crystal  space group  theory  net moment [μB per formula unit]
Ba$_{2}$Cu$_{3}$CmO$_{6}$  P4/mmm  r2SCAN+U  0.00